DFT results

At the r²SCAN+rVV10 level, Cs2Sc2NpTe6 (cesium scandium neptunium telluride) (C2/m) shows a magnitude of the Np spin magnetic moment with spin-orbit coupling of 3.11 μB.
At the r2SCAN level, Ti5Nb2Pt (I4/mmm) shows a magnitude of the Nb spin magnetic moment with spin-orbit coupling of 0.35 μB.
At the r2SCAN level, K3ScNp2O9 (potassium scandium neptunium oxide) (P-3m1) shows a magnitude of the Np spin magnetic moment with spin-orbit coupling of 0.95 μB.
According to r2SCAN, LaAlNpO6 (P-31c) has a magnitude of the Np spin magnetic moment with spin-orbit coupling of 0.94 μB and a net spin moment μS from a spin-orbit calculation of 0.94 μB per formula unit.
According to r²SCAN+U+rVV10, Cs2GaTiI6 (cesium gallium titanium iodide) (Immm) has a magnitude of the Ti spin magnetic moment with spin-orbit coupling of 1.00 μB.
According to r2SCAN, TlAg2CuF8 (thallium silver copper fluoride) (I-4) has a magnitude of the Cu spin magnetic moment with spin-orbit coupling of 0.75 μB and a net spin moment μS from a spin-orbit calculation of 1.96 μB per formula unit.